Calculated properties

Within r2SCAN, Ta in Cu at 800 K is found to have a free energy of grain boundary segregation of -0.552 eV, a strongest segregation energy of -0.716 eV and an excess volume per solute atom of 7.86 Å3.